Computed values

Q: What does r2SCAN give for Y2Ga2Al [C2/m]?
A: The Bader partial charge averaged over Y sites is 1.50 e, the Bader partial charge averaged over Ga sites is -1.76 e and the Bader partial charge averaged over Al sites is 0.52 e.

Task: estimate the SCAN+rVV10 result for Nb2W2Mo3C7 [P3m1].
Answer: density of states within about 0.4 eV of the Fermi energy 0.352 states/eV per atom

Task: estimate the r2SCAN result for CoSi [C2/m].
Answer: density of states at the Fermi level 0.36 per eV per atom

Task: estimate the r²SCAN+rVV10 result for (NH4)2SrFe(CN)6 [P21/c].
Answer: effective hole mass parallel to b 8.1 m_e, effective mass of holes at 5° to the a-axis 9.5 m_e and effective hole mass along a direction tilted 5° from the normal to the a–b plane 47 m_e

Task: estimate the r²SCAN+U result for Sr3Ni2O5 [Immm] (temp. 600 K).
Answer: frequency at which the normalised accumulated lattice thermal conductivity for 100 nm crystallites reaches 50% 103 cm^-1 and frequency at which the normalised accumulated lattice thermal conductivity for 100 nm crystallites reaches 90% 316 cm^-1

Task: estimate the r²SCAN with HSE06 band edges result for nitrogen-site carbon (C(N)) in SrCaNF [R3m] (remark: further charges may be stable).
Answer: (0/+) level relative to the valence band maximum 1.24 eV, (0/+) level's depth below the conduction band minimum 1.61 eV, (-/0) level relative to the valence band maximum 2.01 eV and (-/0) level's depth below the conduction band minimum 0.84 eV

Q: What does r2SCAN give for ZnRh2O4 [Fd-3m] (remark: without LO-TO splitting)?
A: The highest optical phonon frequency at Γ is 620 cm^-1.

Task: estimate the r²SCAN with HSE06 band edges result for Sr on Ag's site in AgCd2GaS4 [I-42m] (in the growth that favours it most).
Answer: ΔEf(q = +1) with the Fermi energy at the VBM 0.01 eV and ΔEf(q = 0) with the Fermi energy at the VBM 2.08 eV

Task: estimate the HSE06 result for B1 PbSe.
Answer: computed direct band gap 0.79 eV and bandgap calculated with spin–orbit coupling (SOC) 0.22 eV
When it is measured, the smallest direct gap is 0.29 eV (rocksalt, 300 K, direct) and the band gap is 0.27 eV (approximate).

Q: What does r²SCAN+rVV10 with HSE06 band edges give for Pmn21 Cu2MgSiSe4(110) on Pmc21 AlInN2(010) [wurtzite (10-10)]?
A: The valence band offset Ev(Cu2MgSiSe4) − Ev(AlInN2) is 0.50 eV and the conduction band offset Ec(Cu2MgSiSe4) − Ec(AlInN2) is 0.10 eV.

Q: What does r2SCAN give for Sr2CuMnO3S [P4/nmm]?
A: The real relative permittivity (n² − k²) at 633 nm is 5.3 and the imaginary permittivity ε″ at 633 nm is 0.74.

Task: estimate the r²SCAN+D4 result for Mn15Si26 [I-42d].
Answer: formation enthalpy -0.29 eV per atom

Task: estimate the r2SCAN result for RbZn4P3 [P4/mmm].
Answer: high-frequency dielectric constant ε∞ 8.50, ε0 − ε∞ 12.8, refraction index 2.92, birefringence magnitude 0.603, below-bandgap Fresnel reflectance 0.239 and electronic dipole polarizability 28.1 Å³ per formula unit

Q: What does r²SCAN+rVV10 give for Fr2TcBr6 [Fm-3m]?
A: The principal component of the electric field gradient at the bromine site is 32.4 ×10²¹ V/m², the EFG asymmetry parameter η at the Br site is 0.00, the absolute value of the nuclear quadrupole coupling constant of bromine is 242 MHz and the highest Br NQR frequency is 121 MHz.

Task: estimate the PET-OMat-S (machine-learned potential) result for Cs2HgS2 [I4/mmm].
Answer: cell volume per atom 44.9 A^3/atom

Task: estimate the r2SCAN result for a (001)-oriented Ba3SrMo4O16 surface [P1] (Ba-terminated, with O and O beneath, from the bulk band edges).
Answer: conduction band minimum below the vacuum level 1.39 eV

Q: What does r2SCAN give for CeCoSi2 [Cmcm]?
A: The mean energy for a set of vacant lattice sites is 2.03 eV.

Task: estimate the r2SCAN result for CuNiF8 [P2/c].
Answer: maximum atomic magnetic moment μ_max 0.54 μB, magnetisation μ0M 0.00 T and ferromagnetic stabilization energy relative to the lowest competing magnetic order -2 meV per magnetic atom

Task: estimate the r²SCAN+rVV10 with HSE06 band edges result for Ac vacancy in CaAcAgTe3 [P21/m] (in the growth that favours it most) (remark: further charges may be stable).
Answer: midgap formation energy 1.93 eV

Task: estimate the r2SCAN result for BaMg2Te3 [C2/m].
Answer: density 4.11 g/cc, formation energy with respect to competing phases 88 meV atom⁻¹ and energy of cohesion 3.37 eV per atom

Task: estimate the r²SCAN+U result for Ba4Fe2WMoO12 [C2].
Answer: r.m.s. amplitude of vibration of tungsten parallel to the a axis at 298 K 0.057 Å, u_rms(W) along b at 298 K 0.056 Å, r.m.s. amplitude of thermal vibration of W along the c-axis at T = 298 K 0.057 Å, r.m.s. amplitude of vibration of molybdenum parallel to the a axis at 298 K 0.059 Å, u_rms(Mo) along b at 298 K 0.059 Å and r.m.s. amplitude of thermal vibration of Mo along the c-axis at T = 298 K 0.059 Å

Q: What does r2SCAN give for Li3YBi2Se6 [C2/m]?
A: The formation energy relative to the convex hull is 4 meV atom⁻¹, the energy of cohesion is 3.58 eV per atom, the density is 5.77 g/cc and the formation energy per atom including spin-orbit coupling is -1.143 eV per atom.

Q: What does r²SCAN+rVV10 with HSE06 band edges give for a fcc Au (100)/monoclinic AlNbO4 (001) Schottky contact, lattice match 2 (remark: this method failed a lab check: a barrier's change between two metals on one substrate)?
A: The n-type barrier height is 1.28 eV and the p-type barrier height is 3.84 eV.

Q: What does rVV10 give for a 2D form of WMoS2Te2 [Pm] (1 ML)?
A: The conduction band minimum below the vacuum level is 3.87 eV.